{"compound": "tetragonal inverse spinel zinc orthogermanate", "method": "r2SCAN", "nearest neighbours (Ge–O) [Å]": 1.86, "nearest neighbours (Zn–O) [Å]": 1.96}
{"compound": "SrPdSn₃", "space_group": "I4mm, No. 107", "system": "(101) face, top layer half a layer of Sr, then Sn and Pd and, on the other side, top layer half a layer of Sr, then Sn and Sn", "method": "r2SCAN", "mean surface energy [J/m²]": 0.67, "mean tensile surface stress averaged over directions [N/m]": 1.0}
{"compound": "Ba3Bi2", "space_group": "I-42d", "method": "r2SCAN+rVV10", "energy above hull [meV/atom]": 0.0, "cohesive energy [eV/atom]": 3.53, "density [g/cm³]": 6.08, "formation energy with spin-orbit coupling [eV/atom]": -1.165}
{"compound": "Ti2Ni2GaBi", "space_group": "I-42d", "method": "r2SCAN", "remark": "signs depend on the cell's orientation", "piezoelectric stress coefficient (e14) [C/m²]": 0.51, "piezoelectric stress coefficient (e36) [C/m²]": 0.61}
{"compound": "Fr₃(HSeO₄)(SeO₄)", "space_group": "Cm, No. 8", "method": "r2SCAN with spin–orbit coupling", "r2SCAN gap with the coupling [eV]": 4.26}
{"compound": "Ti3Co2Pt", "space_group": "P4/mmm", "method": "r2SCAN", "states at Fermi level with spin-orbit coupling [per eV per atom]": 0.88, "cohesive energy with spin-orbit coupling [eV/atom]": 5.28}
{"compound": "TaPt₄Se₈Te₂", "space_group": "P3m1, No. 156", "method": "PBEsol+SOC", "density of states within about 0.4 eV of the Fermi level [states/eV per atom]": 0.393}
{"compound": "Fm-3m ScAs(100) on Fm-3m ZrN(100)", "method": "r2SCAN+rVV10", "work of separation [J/m²]": 1.24, "shortest distance across [Å]": 2.58, "contact potential [eV]": 2.15}
{"compound": "Ti₂NiPtAl₂", "space_group": "P6̄m2, No. 187", "method": "r2SCAN", "theoretical band gap [eV]": 0.00}
{"compound": "Rb3NbO4", "space_group": "I-42m", "system": "+4.5% biaxial strain in the (100) plane, other dimensions held", "method": "r2SCAN", "electron effective mass [electron masses]": 0.61}
{"compound": "SrTaSb₂", "space_group": "R3̄m, No. 166", "method": "HSE06", "remark": "doubtful: it includes the strain energy of another functional's geometry", "formation energy [eV per atom]": -0.39}
{"compound": "NaCaAs", "space_group": "F-43m", "method": "r2SCAN50", "onset of strong absorption (10 per μm) [eV]": 4.499, "reflectance at 589 nm [%]": 14.30, "refractive index at 589 nm": 2.216, "extinction coefficient at 589 nm": 0.000, "refractive index at 193 nm": 3.400, "extinction coefficient at 193 nm": 1.884}
{"compound": "ScZrRh₂", "space_group": "Fm3̄m, No. 225", "system": "(110) face, thickness t = 6.8 Å", "method": "HSEsol", "theoretical band gap [eV]": 0.00}
{"compound": "Ca₂SnAs₂", "space_group": "P4/mbm, No. 127", "method": "r2SCAN+rVV10", "states at Fermi level with spin-orbit coupling [per eV per atom]": 0.61}
{"compound": "CsCuO₂", "space_group": "Cmcm, No. 63", "method": "r2SCAN", "electronic permittivity": 3.65, "ionic permittivity": 3.23, "refractive index": 1.91, "birefringence": 0.745, "reflectance below the gap": 0.098, "electronic polarisability [Å³ per formula unit]": 9.82}
{"compound": "Ni₆AlTe₂", "space_group": "I4mm, No. 107", "system": "ε_[001] = +1.5%, uniaxial", "method": "r2SCAN", "lattice constant a [Å]": 3.680, "lattice constant c [Å]": 19.09, "density [g/cm³]": 8.146, "mean distance to the nearest neighbour [Å]": 2.491, "shortest distance from Ni to its first shell of neighbours [Å]": 2.470, "longest distance from Ni to its first shell of neighbours [Å]": 2.735}